DFT results

- NpSr2Na3S6 (C2/m): r2SCAN+rVV10 formation energy relative to the convex hull 38 meV/atom, E_coh 4.37 eV per atom, density ρ 3.86 g/cm^3, formation energy with SOC -1.828 eV per atom
- Ba2ErSbO6 (Fm-3m): DFT-r2SCAN (remark: 4f levels left out) formation energy relative to the convex hull 0.0 meV/atom, density ρ 7.41 g/cm^3, formation energy with SOC -2.977 eV per atom